{"formula": "B3 BeS", "case": "S-site N, Δμ at the growth limit of lowest defect ΔHf", "xc": "r2SCAN with HSE06 band edges", "remark": "further charges may be stable", "formation energy at the VBM for charge state +1 [eV]": 2.94, "formation energy at the VBM for charge state 0 [eV]": 2.55, "formation energy at the VBM for charge state -1 [eV]": 3.15}
{"formula": "YAlTeO6", "sg": "P-31c", "case": "Y vacancy, Δμ at the growth limit of lowest defect ΔHf", "xc": "r2SCAN with HSE06 band edges", "formation energy at the VBM for charge state +3 [eV]": 4.37, "formation energy at the VBM for charge state +2 [eV]": 5.07, "formation energy at the VBM for charge state +1 [eV]": 6.13, "formation energy at the VBM for charge state -2 [eV]": 11.24, "formation energy at the VBM for charge state -3 [eV]": 13.68}
{"formula": "PtIn6Ge2O9", "sg": "Fm-3m", "case": "O-site N, 32f (0.35, 0.35, 0.35), growth conditions giving the lowest defect formation energy", "xc": "r2SCAN with HSE06 band edges", "formation energy at the VBM for charge state -1 [eV]": 2.63}
{"formula": "CaY2S4", "sg": "Pnma", "case": "Y on the Ca site, Δμ at the growth limit of lowest defect ΔHf", "xc": "r2SCAN with HSE06 band edges", "remark": "further charges may be stable", "formation energy at the VBM for charge state +1 [eV]": -2.46, "formation energy at the VBM for charge state 0 [eV]": -0.02}